First-principles data

We ran CHGNet 0.3.0 (machine-learned potential) on the (100) surface of TiCuGeSi in P4/nmm (9.0 Å film) and found that its surface energy σ is 1.02 J/m^2. We ran HSE06 hybrid DFT on Pb2MgSnS4 in #25 (on the lattice of Pb2CdSnS4) and found that its calculated E_g is 0.17 eV. We ran HSE06 with spin–orbit coupling on mobile holes (h⁺) in BiScO4 in #65 and found that its Seebeck coefficient α for a doping density of 1e+18/cm³ at 900 K is 723 uV/K, its Seebeck coefficient α for a doping density of 1e+19/cm³ at 900 K is 525 uV/K, its Seebeck coefficient α for a doping density of 1e+20/cm³ at 900 K is 330 uV/K and its Seebeck coefficient α for a doping density of 1e+21/cm³ at 900 K is 162 uV/K. When V3Ga2N in #213 is calculated with r2SCAN meta-GGA, the V-projected ⟨ω_ph⟩ is 243 cm-1, the Ga-projected ⟨ω_ph⟩ is 200 cm-1 and the N-projected ⟨ω_ph⟩ is 522 cm-1. We ran r²SCAN+rVV10 on C22H24CuN6O10 in #2 and found that its C45 is 1.7 GPa, its C46 is 2.2 GPa and its C56 is 0.2 GPa. When La2BiS5 in #55 is calculated with r²SCAN+rVV10, the calculated E_g is 0.00 eV. When LaLuO3 in #187 is calculated with r²SCAN+D3(BJ), the static dielectric constant ε_0 is 13.2. In experiments on LaLuO3 (perovskite, Pnma), the static permittivity is 22 (single crystal). We ran MACE-MPA-0 (machine-learned potential) on Na2HgSiS4 in #121 (on the lattice of Na2HgSiSe4) and found that its minimum optical phonon frequency ω_min at the Γ point (imaginary modes negative) is 26.99 cm-1. When cubic PbSe(100) on top of hexagonal MoTe2(0001) is calculated with r²SCAN+rVV10 with HSE06 band edges, the VBO (PbSe − MoTe2) is 0.606 eV. When Cs2Ti(BO3)2 in R-3m is calculated with r2SCAN meta-GGA, the effective mass of conduction electrons within the a–b plane is 1.3 mₑ and the electron effective mass along the c axis is 21 mₑ. When Mg2NiTi5N8 in #12 is calculated with PBEsol+DMFT at 600 K with a fixed double counting, paramagnetic, the calculated paramagnetic-phase band gap from dynamical mean-field theory is 0.0 eV, the m*/m_band (DMFT) is 2.14, the Sommerfeld parameter γ per f.u. in dynamical mean-field theory (DMFT) is 45.4 mJ/(mol K²), the largest equal-time local moment ⟨m_z²⟩^(1/2) from dynamical mean-field theory (DMFT) is 1.58 μ_B and the largest long-time local moment (z component, paramagnetic DMFT) is 1.43 μ_B. We ran r²SCAN+rVV10 on Tl2NbO3F in #107 and found that its E above hull is 0.0 meV/atom, its atomisation energy per atom is 5.22 eV per atom, its calculated density is 8.15 g cm⁻³ and its heat of formation with spin-orbit effects included is -2.182 eV per atom. When Ni2Ga3 on AlGaN2(000-1) is calculated with r2SCAN meta-GGA, the specific interfacial energy is 2.03 J/m^2. We ran HSE06 hybrid DFT on Ba6WO6F6 in R-3 and found that its calculated direct band gap is 4.77 eV. When a substitutional Cl impurity at the S site in Hf2TiS6 in #12 (site 4i at 0.37 0 0.98) is calculated with r²SCAN+rVV10 with HSE06 band edges (remark: further charges may be stable), the zero-phonon line (ZPL) for hole capture at q = 0 is 1.04 eV. When Sc4Ru3Au in #123 is calculated with r2SCAN meta-GGA, the Sc 3d PDOS per atom integrated over occupied states is 1.8, the occupied Sc 3d band center relative to the Fermi level is -1.94 eV, the Ru 4d PDOS per atom integrated over occupied states is 7.6, the occupied Ru 4d band center relative to the Fermi level is -1.79 eV, the Au 5d PDOS per atom integrated over occupied states is 9.5 and the occupied Au 5d band center relative to the Fermi level is -5.45 eV.